Calculated properties

| crystal | space group | case | functional | WF [eV] |
|---|---|---|---|---|
| CoFeZr | Imma, #74 | (121) face | DFT (r2SCAN) | 3.9 |